Within PBEsol, substitutional Li on the Zn site (Li_Zn) in Au7Zn in Fm-3m (1 out of 4) is found to have a substitution energy E_sub of -0.81 eV.

Within r2SCAN0, LaLu2TaO7 in Cmcm (biaxially strained by -0.75% in the (001) plane) is found to have a calculated bandgap of 6.22 eV.

a Pt3In electrode on amorphous ZrO2 was studied in r²SCAN (remark: a learned potential made the glass; this method failed a lab check: effective work function on HfO₂), where its eWF equals 4.763 eV.

a film of D022 NbGa3 (001) on B2 HoRh (100) was studied in r2SCAN+rVV10, where its ideal work of separation equals 3.74 J m⁻², its shortest nearest-neighbor distance across the interface equals 2.43 Å and its contact potential difference equals 0.47 eV.

Mo2V2C3 in R3m was studied in r²SCAN, where its volume per atom equals 10.5 Å³ per atom.

Within r2SCAN+rVV10 with HSE06 band edges, K on Ba's site in BaCaMgAsP in Cmc21 is found to have a (1−/0) thermodynamic transition level above the valence band edge of 0.02 eV and a (1−/0) thermodynamic transition level below the conduction band edge of 1.29 eV.

C21H44LiN3Si2 in P1 was studied in r2SCAN+rVV10, where its ratio of bulk to shear moduli (K/G) equals 1.87, its longitudinal sound velocity equals 3.73 km s⁻¹, its sound velocity vT (shear mode) equals 2.09 km s⁻¹, its mean sound speed equals 2.32 km s⁻¹, its Debye temperature θD equals 340 K and its κ_min equals 1.1 W m⁻¹ K⁻¹.

Within r2SCAN+U, Mg2NiO3 in C2/m (600 K) is found to have a phonon thermal conductivity of 11 W m⁻¹ K⁻¹, a phonon thermal conductivity of the isotopically pure crystal of 11 W m⁻¹ K⁻¹, a κ_lat (grain size 100 nm) of 7.6 W m⁻¹ K⁻¹, a phonon thermal diffusivity of 2.7 mm²/s, a CV per unit volume of 4.17 MJ/(m³ K) and a mode-heat-capacity-weighted average anharmonic linewidth as a percentage of frequency of 2.4.